crystal	symmetry	method	energy of formation [eV/atom]
Cu5Ag	F-43m, no. 216	r2SCAN meta-GGA	0.13